Simulation summary

r2SCANh gives LiBaF3 (space group Pm-3m) a unit cell volume (Z = 1) of 62.75 Å³.
r²SCAN predicts that Nb3NiRu2 (space group Cmmm) has a unit cell volume of 367.2 Å³ and a number of formula units Z of 4.
PET-OMAD-S+D3(BJ) (machine-learned potential) predicts that Ag4TiSe4 (space group I-42m) has a unit cell volume of 409.8 Å³ and a number of formula units Z of 2.
PBE+U gives SrMnOF4 (space group Fdd2) a unit cell volume of 1531 Å³ and a number of formula units Z of 16.
r2SCAN+rVV10 predicts that NaNi2AlO6 (space group P312) has a unit cell volume of 111.7 Å³, a number of atoms in the cell of 10 and a volume per atom of 11.17 Å³.
DFT-LDA predicts that CdHg4Se2Te3 (space group I-4m2) has a unit cell volume of 606.5 Å³, a number of atoms in the cell of 20 and a volume per atom of 30.32 Å³.
GGA-PBEsol gives Sc2AlGaO6 (space group Cm) a unit cell volume of 218.0 Å³, a number of formula units Z of 2 and a volume per atom of 10.90 Å³.
r2SCAN+rVV10 gives Cs3As2Cl9 (space group P-3m1) a unit cell volume (Z = 1) of 412.9 Å³.
rMS-RPBEl predicts that SnSi3 (space group P-6m2) has a unit cell volume of 190.0 Å³ and a number of formula units Z of 2.
PET-OMat-S (machine-learned potential) predicts that ScAuPtZn (space group F-43m) has a unit cell volume (16 atoms) of 273.0 Å³.
r²SCAN gives Y3AgAl3Ge2 (space group P-62m) a unit cell volume (Z = 1) of 183.2 Å³.
GGA-PBE gives SrAl2Te4 (space group I422) a unit cell volume of 476.4 Å³ and a number of formula units Z of 2.
PET-OMAD-S+D3(BJ) (machine-learned potential) predicts that Zn2NI (space group P3m1) has a unit cell volume of 73.92 Å³, a number of atoms in the cell of 4 and a volume per atom of 18.48 Å³.
r²SCAN gives anti-Ruddlesden–Popper Ca4As2O (space group I4/mmm) a unit cell volume of 318.5 Å³, a number of formula units Z of 2 and a volume per atom of 22.75 Å³.
HSE gives cesium lithium tungstate (space group I-4) a unit cell volume of 312.4 Å³ and a number of formula units Z of 2.
r²SCAN predicts that Ba2ZnO3 (space group C2/c) has a unit cell volume of 835.7 Å³ and a number of formula units Z of 8.